crystal  symmetry  theory  result
Y3Zn2In2  C2/m, #12  r2SCAN  density of states at the Fermi level 0.61 per eV per atom
Zr2Cu2P3  C2/m, #12  r2SCAN  average interband ε₂ between 800 and 2500 nm 26